First-principles data

formula & symmetry & theory & result \\
\hline
CsGaF4 & P4/mmm & PET-MAD-S 1.6 (machine-learned potential) & unit cell volume (6 atoms) 96.74 Å³ \\
NbCrC2 & P4/mmm & MACE-MPA-0 (machine-learned potential) & unit cell volume (Z = 1) 40.56 Å³ \\
Er2CoNi6As4 & Pmn21 & PBE & unit cell volume 376.0 Å³; number of atoms in the cell 26 \\
Mg2TiSn & P4/mmm & r2SCAN & unit cell volume (4 atoms) 80.36 Å³ \\
LiBeRuO4 & Pnma & r2SCAN & unit cell volume (28 atoms) 252.3 Å³ \\
ScAl5B2N8 & P3m1 & PET-OMat-S (machine-learned potential) & unit cell volume 159.9 Å³; number of formula units Z 1 \\
Y3Mg3CuZn2 & P-62m & r2SCAN & unit cell volume 200.0 Å³; number of atoms in the cell 9 \\
rucklidgeite (PbBi2Te4) & R-3m & LDA & unit cell volume (hexagonal axes) 690.5 Å³; number of atoms in the cell 21; volume per atom 32.88 Å³ \\